TaTi2O6 (space group P312, No. 149) | GGA-PBEsol | cell volume V (9 atoms): 95.91 Å³ | volume per atom: 10.66 Å³